Zr3Ir2PdZn2Al (Amm2) was studied in DFT (r2SCAN), where its n(Zr 4d) per atom summed over filled states equals 3.1, its zirconium 4d band centre (filled states only, Fermi level at zero) equals -2.56 eV, its n(Ir 5d) per atom summed over filled states equals 8.1, its iridium 5d band centre (filled states only, Fermi level at zero) equals -3.15 eV, its n(Pd 4d) per atom summed over filled states equals 9.4 and its palladium 4d band centre (filled states only, Fermi level at zero) equals -3.69 eV.